First-principles data

Sc3AlCl3 (Pm-3m)
functional: phonons alone in r2SCAN, at 300 K
electron λ_mfp (300 K, r2SCAN): 13.2 nm

ThBi2 (P4/nmm)
functional: phonons alone in r2SCAN, at 300 K
electron λ_mfp (300 K, r2SCAN): 12.5 nm

Li7B2 (P-6m2)
functional: phonons alone in r2SCAN, at 300 K
electron λ_mfp (300 K, r2SCAN): 10.1 nm

Zr2ZnAl3 (R-3m)
functional: phonons alone in r2SCAN, at 300 K
electron λ_mfp (300 K, r2SCAN): 11.6 nm

YThSb2 (R-3m)
functional: phonons alone in r2SCAN, at 300 K
electron λ_mfp (300 K, r2SCAN): 9.9 nm

NaCaNi2N2 (P-4m2)
functional: phonons alone in r2SCAN, at 300 K
electron λ_mfp (300 K, r2SCAN): 40.9 nm

Y3InN (Pm-3m)
functional: phonons alone in r2SCAN, at 300 K
electron λ_mfp (300 K, r2SCAN): 9.6 nm

KCu4S3 (P4/mmm)
functional: phonons alone in r2SCAN, at 300 K
electron λ_mfp (300 K, r2SCAN): 3.8 nm

BaZn5 (Cmcm)
functional: phonons alone in r2SCAN, at 300 K
electron λ_mfp (300 K, r2SCAN): 6.7 nm

NaNbMoB6 (R3m)
functional: phonons alone in r2SCAN, at 300 K
electron λ_mfp (300 K, r2SCAN): 24.0 nm

Lu4PNCl4 (P-3m1)
functional: phonons alone in r2SCAN, at 300 K
electron λ_mfp (300 K, r2SCAN): 7.1 nm

LiScPd3 (Cmmm)
functional: phonons alone in r2SCAN, at 300 K
electron λ_mfp (300 K, r2SCAN): 24.1 nm